First-principles data

r²SCAN+rVV10 gives the (101) surface of BaLaCuTe3 (Pnma) (ending in Cu over Te and Te) an occupied surface-state level above the bulk VBM of 0.37 eV and a mean of the two principal surface stresses (tension positive) of 0.6 N/m.

r²SCAN+rVV10 gives the (110) facet of vacancy-ordered double perovskite cesium hexachlorotellurate(IV) (Fm-3m) (top layer half a layer of Cl, then Cs2TeCl2) an occupied surface-state level above the bulk VBM of 0.10 eV and a mean of the two principal surface stresses (tension positive) of 0.0 N/m.

r2SCAN meta-GGA gives the (001) surface of HfZrO4 (I41/a) (ending in 2 O over HfZr) an occupied surface-state level above the bulk VBM of 0.69 eV and a mean of the two principal surface stresses (tension positive) of 2.5 N/m.

r²SCAN+U gives the Rb2Ni(H2P2O7)2·2H2O(010) surface (P-1) (top layer half a layer of O, then H and O) an occupied surface-state level above the bulk VBM of 0.19 eV and a mean of the two principal surface stresses (tension positive) of 0.3 N/m.

r²SCAN+U predicts that the (10-10) surface of Ba3NiSb2O9 (P63/mmc) (ending in half a plane of Ba2Ni2 over O) has an occupied surface-state level above the bulk VBM of 0.29 eV, an energy separation of unfilled surface states below the conduction-band bottom of 0.50 eV and a mean of the two principal surface stresses (tension positive) of -0.5 N/m.

r2SCAN meta-GGA gives the Zr2O(AsO4)2(20-1) surface (C2/m) (top layer O, then O and As) an occupied surface-state level above the bulk VBM of 0.41 eV, an energy separation of unfilled surface states below the conduction-band bottom of 0.33 eV and a mean of the two principal surface stresses (tension positive) of 1.3 N/m.

r2SCAN meta-GGA predicts that the (01-11) surface of Sc2AlF9 (P-3m1) (ending in half a plane of F over F and Sc2AlF6) has an occupied surface-state level above the bulk VBM of 1.96 eV, an energy separation of unfilled surface states below the conduction-band bottom of 0.22 eV and a mean of the two principal surface stresses (tension positive) of 0.7 N/m.